trigonal AlGa2Sb3 (P3m1, no. 156) was studied in DFT (r2SCAN), where its unit cell volume equals 174.7 Å³ and its number of atoms in the cell equals 6. tetragonal BaLaPt (P4/nmm, no. 129) was studied in SOGGA, where its unit cell volume (6 atoms) equals 193.3 Å³ and its volume per atom equals 32.22 Å³.